Calculated properties

## tetragonal Nb$_{3}$MoRu$_{2}$ (P4/mmm), -2% isotropic strain within the (001) plane
BEEF-vdW results
remark: doubtful
energy relative to the unstrained cell: 15.60 meV/atom

## monoclinic Re$_{2}$RuZn$_{2}$P$_{3}$ (Pm)
r²SCAN+rVV10 results
formation energy: -0.30 eV per atom

## gold(111) coating on tantalum pentoxide (111) (B-type pentoxide structure)
r²SCAN+rVV10 results
spacing: 2.21 Å

## platinum(110)/Ta$_{2}$Se$_{3}$(10$\bar{1}$) junction
r²SCAN+rVV10 results
work of separation: 1.77 J/m²
shortest distance across: 2.39 Å
contact potential: 0.846 eV

## Mg2Ga5Al2 (P-1)
DFT-r2SCAN results
volume: 18.8 Å³ per atom

## orthorhombic TeS$_{2}$ (Pbcn)
r²SCAN+rVV10 results
mean Bader basin volume (Te): 22.7 Å³
mean Bader basin volume (S): 31.3 Å³

## monoclinic LaAcFeN$_{3}$ (P2$_{1}$/m)
r²SCAN shifted to the HSE06 gap results
calculated onset above band gap: 0.37 eV
onset of direct absorption at 10 per μm: 2.01 eV
direct absorption at 589 nm: 15 per μm
efficiency of an ideal solar cell 0.5 μm thick by direct absorption: 22.2 %

## monoclinic Ag$_{2}$GeS$_{3}$ (Cc)
r²SCAN+SOC results
remark: The undoped crystal's own electrons and holes change the coefficient by 10 μV/K or more up to 10¹⁹ per cm³ at 900 K, and the second set's often at heavier doping and lower temperature too. Those values, of which some even have their sign reversed, hang on the gap, and on giving electrons and holes the same relaxation time. r2SCAN usually makes a gap too narrow. HSE06 gives these bands a gap of 1.54 eV
undoped carriers of each sign (600 K): 1.1e+16 per cm³
undoped carriers of each sign (900 K): 4e+17 per cm³

## Ti4C3 (C2/m)
DFT-r2SCAN results
plasma frequency: 3.18 eV
rms Fermi velocity: 3.48 ×10⁵ m/s
resistivity times mean free path: 17.8 ×10⁻¹⁶ Ω m²
lowest plasma frequency: 2.77 eV
highest plasma frequency: 3.57 eV
resistivity times mean free path along best axis: 14.2 ×10⁻¹⁶ Ω m²

## B$_{2}$O$_{3}$-I
r²SCAN shifted to the HSE06 gap results
onset of direct absorption at 1 per μm: 8.71 eV
calculated onset above band gap: 0.25 eV
onset of direct absorption at 10 per μm: 8.72 eV
direct absorption at 589 nm: 0.00 per μm
efficiency of an ideal solar cell 0.5 μm thick by direct absorption: 0.0 %

## monoclinic As$_{2}$O$_{5}$ (C2/c)
DFT-HSE06 results
calculated band gap: 4.30 eV

## rhombohedral Mg$_{3}$Zn$_{4}$O$_{7}$ (R3m), +3% isotropic strain within the (0001) plane
DFT-PBEsol results
remark: doubtful
mean electronic relative permittivity: 4.244
long-wavelength refractive index (mean over directions): 2.060

## triclinic H$_{2}$SeCl (P1), P = 2 GPa
HSE06+D3(BJ) results
lowest optical phonon at the zone centre (negative if imaginary): 41.20 cm⁻¹

## crystalline Nb$_{3}$YN$_{4}$/alumina, with 7 interfacial O atoms per nm²
DFT-r2SCAN results
remark: a learned potential made the glass
work function of the parted electrode: 3.998 eV

## orthorhombic WN (Pnma)
DFT-r2SCAN results
states at the Fermi level: 0.35 per eV per atom

## thoreaulite (SnTa$_{2}$O$_{6}$), T/K = 300
DFT-r2SCAN results
lattice thermal conductivity: 3.2 W/(m K)
isotopically pure lattice thermal conductivity: 3.2 W/(m K)
lattice thermal conductivity in 100 nm grains: 2.5 W/(m K)
lattice thermal diffusivity: 1.3 mm²/s
isochoric heat capacity: 2.48 MJ/(m³ K)
heat capacity weighted anharmonic linewidth percent of frequency: 3.3

## CaB2C2 (I4/mcm), at 300 K
DFT-r2SCAN results
lattice thermal conductivity: 35 W/(m K)
isotopically pure lattice thermal conductivity: 39 W/(m K)
lattice thermal conductivity in 100 nm grains: 25 W/(m K)
lattice thermal diffusivity: 16 mm²/s
isochoric heat capacity: 2.14 MJ/(m³ K)
heat capacity weighted anharmonic linewidth percent of frequency: 0.52

## tetragonal ScPt$_{2}$Ag (P4/mmm)
DFT-r2SCAN results
density of states within about 0.4 eV of the Fermi level: 0.181 states/eV per atom

## rhombohedral MgCd$_{3}$S$_{2}$Se$_{2}$ (R3m), +2% isotropic strain within the (0001) plane
DFT-PBEsol results
remark: doubtful: the gap is so narrow that the bands may be crossed or inverted
calculated smallest direct gap: 0.279 eV

## tetragonal AgGaSe$_{2}$ (P$\bar{4}$m2), neutral interstitial argon, vs. pure elements, 32 atoms/cell
DFT-r2SCAN results
formation energy: 2.54 eV

## orthorhombic Ag$_{2}$SnSe$_{3}$ (Imm2), aluminum-on-tin substitution
DFT-HSE06 results
transition level above valence band (0/-1): 0.08 eV
transition level below conduction band (0/-1): 0.03 eV

## monoclinic La$_{2}$FeGaO$_{6}$ (P2$_{1}$/c)
r²SCAN+U results
net magnetic moment: 0.00 μB per atom

## tetragonal EuLiTeF (P4/nmm)
SevenNet-l3i5 (machine-learned potential) results
formation energy: -2.23 eV per atom

## wurtzite AlN, scandium-on-aluminum substitution
r²SCAN with HSE06 band edges results
unpaired electrons (charge +1): 1
unpaired electrons (charge 0): 0.00